DFT results

- ZrV0.75Mn0.25P (space group Pnma), random alloy: r²SCAN formation enthalpy -1.17 eV atom⁻¹
- MgZnSnSe<sub>4</sub> (space group I-4, no. 82): r2SCAN+rVV10 formation enthalpy -0.81 eV atom⁻¹
- K<sub>3</sub>NdDy<sub>2</sub>O<sub>6</sub> (space group C2/m, no. 12): r²SCAN formation enthalpy -2.96 eV atom⁻¹
- RbY(TeO<sub>3</sub>)<sub>2</sub> (space group Pnma, no. 62): HSE06 formation enthalpy -1.92 eV atom⁻¹
- SrZnO<sub>2</sub> (space group Cmcm, no. 63): optB88-vdW formation enthalpy -2.38 eV atom⁻¹
- SrMg2P2O8 (space group R-3): r²SCAN formation enthalpy -2.99 eV atom⁻¹
- LiAc2USe6 (space group R3): r2SCAN+rVV10 formation enthalpy -1.83 eV atom⁻¹
- Sn<sub>2</sub>SSe<sub>3</sub> (space group Pm, no. 6): rVV10 formation enthalpy -0.35 eV atom⁻¹
- Hf<sub>2</sub>InB (space group P6<sub>3</sub>/mmc, no. 194): r²SCAN formation enthalpy -0.51 eV atom⁻¹
- GePTe (space group Pnna, no. 52): r2SCAN+rVV10 formation enthalpy 0.00 eV atom⁻¹
- BaLa<sub>2</sub>Sc<sub>2</sub>O<sub>7</sub> (space group P4<sub>2</sub>/mnm, no. 136): r²SCAN formation enthalpy -3.69 eV atom⁻¹
- FeAgZn<sub>2</sub> (space group P4/mmm, no. 123): r²SCAN formation enthalpy 0.01 eV atom⁻¹
- ZnNiTiO<sub>4</sub> (space group Imma, no. 74): r2SCAN+U formation enthalpy -2.27 eV atom⁻¹
- VPd (space group P4/mmm): optB86b-vdW formation enthalpy -0.20 eV atom⁻¹
- YBiO<sub>2</sub>F<sub>2</sub> (space group P-4m2, no. 115): r²SCAN formation enthalpy -3.03 eV atom⁻¹
- Nb<sub>2</sub>Ni<sub>2</sub>In (space group P4/mbm, no. 127): PBEsol formation enthalpy -0.18 eV atom⁻¹
- BaN2 (space group I4/mmm): r2SCAN+rVV10 formation enthalpy -0.75 eV atom⁻¹; vs experimental value: BaN2 (C2/c): formation enthalpy = -0.593 eV/atom (298 K)
- HgSiSb2 (space group I-42d): HSE06+D3 formation enthalpy 0.14 eV atom⁻¹
- Hg3BeSe2Te2 (space group R3m): BLYP (remark: doubtful: it includes the strain energy of another functional's geometry) formation enthalpy -0.03 eV atom⁻¹
- VRh2Pt6 (space group C2/m): r²SCAN formation enthalpy -0.26 eV atom⁻¹
- TiZrSi<sub>2</sub> (space group C2/m, no. 12): PBEsol formation enthalpy -0.58 eV atom⁻¹
- TaSeS (space group R3m, no. 160): r2SCAN+rVV10 formation enthalpy -1.07 eV atom⁻¹
- MgGeS<sub>3</sub> (space group P2<sub>1</sub>/c, no. 14): r2SCAN+rVV10 formation enthalpy -0.86 eV atom⁻¹
- RaLaCuTe3 (space group Cmcm): r2SCAN+rVV10 formation enthalpy -1.50 eV atom⁻¹
- Ca<sub>4</sub>AsI<sub>5</sub> (space group C2/m, no. 12): r2SCAN+rVV10 formation enthalpy -1.78 eV atom⁻¹
- KNiAsF<sub>6</sub> (space group P3, no. 143): r2SCAN+U formation enthalpy -2.37 eV atom⁻¹
- Y2Cl3I3 (space group P-6): PBEsol formation enthalpy -1.96 eV atom⁻¹
- CsAgTeS<sub>3</sub> (space group P2<sub>1</sub>/c, no. 14): r2SCAN+rVV10 formation enthalpy -0.53 eV atom⁻¹
- C<sub>3</sub>H<sub>5</sub>N<sub>5</sub>O<sub>3</sub>Zn (space group Cc, no. 9): r2SCAN+rVV10 formation enthalpy -0.59 eV atom⁻¹
- Ti<sub>3</sub>Ru<sub>3</sub>BP<sub>2</sub> (space group P-62m, no. 189): PBEsol formation enthalpy -1.01 eV atom⁻¹
- Al<sub>35</sub>VN<sub>36</sub> (space group P3m1, no. 156): r²SCAN formation enthalpy -1.60 eV atom⁻¹
- Ag<sub>6</sub>Zn<sub>5</sub> (space group C2/m, no. 12): r²SCAN formation enthalpy 0.01 eV atom⁻¹